compound & symmetry & theory & remark & result & experiment \\
\hline
Mn$_{2}$Pd$_{3}$O$_{8}$ & C2/m & r2SCAN+U and HSE06 & - & high-frequency dielectric constant ε$_{∞}$ 7.21; ionic dielectric constant 4.82; refraction index 2.69; birefringence 0.496; optical reflectivity at photon energies below E$_{g}$ 0.209; α$_{el}$ 24.6 Å³ per formula unit & - \\
chalcocyanite (copper sulphate) & - & hybrid DFT (HSE06) & - & high-frequency dielectric constant ε$_{∞}$ 3.00; refraction index 1.73; birefringence 0.022; optical reflectivity at photon energies below E$_{g}$ 0.072; α$_{el}$ 6.51 Å³ per formula unit & refractive index 1.733 (at 589 nm, 298 K) \\
MgFeO(BO$_{3}$) & Pnma & r2SCAN+U and HSE06 & - & high-frequency dielectric constant ε$_{∞}$ 3.64; ionic dielectric constant 8.17; refraction index 1.91; birefringence 0.083; optical reflectivity at photon energies below E$_{g}$ 0.097; α$_{el}$ 7.55 Å³ per formula unit & - \\
Ba3In2O5F2 & I4/mmm & DFT (r2SCAN) & - & high-frequency dielectric constant ε$_{∞}$ 3.59; ionic dielectric constant 18.9; refraction index 1.89; birefringence 0.089; optical reflectivity at photon energies below E$_{g}$ 0.095; α$_{el}$ 22.2 Å³ per formula unit & - \\
CsTbS2 & P63/mmc & r2SCAN and r2SCAN+rVV10 & - & high-frequency dielectric constant ε$_{∞}$ 4.69; ionic dielectric constant 6.81; refraction index 2.17; birefringence 0.131; optical reflectivity at photon energies below E$_{g}$ 0.136; α$_{el}$ 15.1 Å³ per formula unit & - \\
SrYScTe$_{4}$ & P2/m & hybrid DFT (HSE06) & - & high-frequency dielectric constant ε$_{∞}$ 7.29; refraction index 2.70; birefringence 0.422; optical reflectivity at photon energies below E$_{g}$ 0.211; α$_{el}$ 38.7 Å³ per formula unit & - \\
Al$_{2}$BP$_{3}$O$_{12}$ & P6$_{3}$/m & r2SCANh & - & high-frequency dielectric constant ε$_{∞}$ 2.54; lowest zone-center optical phonon frequency 107 cm-1; maximum phonon frequency ω$_{max}$ at Γ (with NAC) 1513 cm-1 & - \\
thiogallate-type cadmium aluminum selenide & - & r2SCAN and r2SCAN+rVV10 & - & high-frequency dielectric constant ε$_{∞}$ 5.61; ionic dielectric constant 2.79; refraction index 2.37; birefringence 0.022; optical reflectivity at photon energies below E$_{g}$ 0.165; α$_{el}$ 25.8 Å³ per formula unit & - \\
Ba2HfMoO6 & I4/mmm & hybrid DFT (HSE06) & - & high-frequency dielectric constant ε$_{∞}$ 4.93; refraction index 2.22; birefringence 0.010; optical reflectivity at photon energies below E$_{g}$ 0.143; α$_{el}$ 19.1 Å³ per formula unit & - \\
trisodium niobate & C2/m & DFT (r2SCAN) & - & high-frequency dielectric constant ε$_{∞}$ 3.20; ionic dielectric constant 10.0; refraction index 1.79; birefringence 0.110; optical reflectivity at photon energies below E$_{g}$ 0.080; α$_{el}$ 9.78 Å³ per formula unit & - \\
lead(II) perrhenate & P31m & hybrid DFT (HSE06) & - & high-frequency dielectric constant ε$_{∞}$ 3.51; refraction index 1.87; birefringence 0.096; optical reflectivity at photon energies below E$_{g}$ 0.092; α$_{el}$ 18.9 Å³ per formula unit & - \\
NbSbO$_{5}$ & C2/c & DFT (r2SCAN) & - & high-frequency dielectric constant ε$_{∞}$ 4.84; ionic dielectric constant 21.8; refraction index 2.20; birefringence 0.205; optical reflectivity at photon energies below E$_{g}$ 0.140; α$_{el}$ 11.5 Å³ per formula unit & - \\
Ba$_{4}$TeS$_{3}$ & Cmmm & hybrid DFT (HSE06) & - & high-frequency dielectric constant ε$_{∞}$ 4.58; refraction index 2.14; birefringence 0.009; optical reflectivity at photon energies below E$_{g}$ 0.132; α$_{el}$ 36.6 Å³ per formula unit & - \\
matlockite-type calcium hydride chloride & - & hybrid DFT (HSE06) & - & high-frequency dielectric constant ε$_{∞}$ 3.48; refraction index 1.87; birefringence 0.008; optical reflectivity at photon energies below E$_{g}$ 0.091; α$_{el}$ 5.41 Å³ per formula unit & - \\
Al$_{4}$SiTe$_{4}$ & I$\bar{4}$ & HSEsol & - & high-frequency dielectric constant ε$_{∞}$ 7.93; lowest zone-center optical phonon frequency 77 cm-1; maximum phonon frequency ω$_{max}$ at Γ (with NAC) 453 cm-1 & - \\
Mg₃MnH₇ & P6₃/mmc & DFT (r2SCAN) & has imaginary modes & high-frequency dielectric constant ε$_{∞}$ 4.63; refraction index 2.15; birefringence 0.065; optical reflectivity at photon energies below E$_{g}$ 0.133; α$_{el}$ 12.4 Å³ per formula unit; highest polar LO phonon frequency 1763 cm-1 & - \\